{"compound": "amorphous Al76Si24 oxynitride with 49% N", "method": "r2SCAN meta-GGA", "remark": "a learned potential made the glass", "static dielectric constant ε_0": 9.46}
{"compound": "amorphous Sr/Ge-doped SiO₂ (7 cation % Sr and 5 cation % Ge)", "method": "r2SCAN meta-GGA", "remark": "a learned potential made the glass", "static dielectric constant ε_0": 4.288}